DFT-PBEsol predicts that La2 Nd1 Pd4 Y1 (#8) has a unit cell volume (Z = 2) of 374.7 Å³.
DFT-r2SCAN gives LiAs (lithium monoarsenide) (#14) a unit cell volume of 289.4 Å³, a number of atoms in the cell of 16 and a volume per atom of 18.09 Å³.
DFT-r2SCAN gives Bi1 Na1 Pb3 (#107) a unit cell volume (Z = 2) of 304.5 Å³.
DFT-PBEsol gives willemite-II silicon nitride a unit cell volume of 271.3 Å³ and a number of formula units Z of 4.
DFT-r2SCAN gives Cu2 Sr1 (#191) a unit cell volume (Z = 1) of 66.03 Å³ and a volume per atom of 22.01 Å³.
PBE+D3(BJ) gives InAlO3 (P63/mmc) a unit cell volume (10 atoms) of 111.5 Å³.
DFT-PBEsol gives Ge15 Sb1 Ta48 (#1) a unit cell volume (Z = 1) of 1093 Å³.
PET-OMAD-S (machine-learned potential) predicts that Hg1 Pb1 S1 Se1 (#160) has a unit cell volume (hexagonal axes, Z = 3) of 372.3 Å³.
r2SCAN+U predicts that Na2MnOF4 (Immm) has a unit cell volume (16 atoms) of 225.1 Å³ and a volume per atom of 14.07 Å³.
DFT-PBEsol predicts that Mg1 O6 Sn1 Sr3 (#167) has a unit cell volume (hexagonal axes) of 925.3 Å³ and a number of formula units Z of 6.
PET-OMat-S (machine-learned potential) gives Ti2SiO6 (C2) a unit cell volume (Z = 2) of 325.1 Å³ and a volume per atom of 18.06 Å³.
DFT-r2SCAN gives Cu3 La1 O7 Sr2 (#47) a unit cell volume of 168.7 Å³ and a number of formula units Z of 1.
DFT-r2SCAN predicts that ferroelectric rubidium dihydrogen phosphate has a unit cell volume (64 atoms) of 851.2 Å³ and a volume per atom of 13.30 Å³.
MS2 gives Ag2 Al1 Ba1 (#166) a unit cell volume (hexagonal axes) of 318.0 Å³, a number of formula units Z of 3 and a volume per atom of 26.50 Å³.
DFT-PBE gives Ca5Mn2Sb6 (Pbam) a unit cell volume of 764.7 Å³, a number of atoms in the cell of 26 and a volume per atom of 29.41 Å³.
DFT-r2SCAN gives ordered Cd₀.₈Hg₀.₂Se₀.₂Te₀.₈ (#107) a unit cell volume of 546.4 Å³ and a number of atoms in the cell of 20.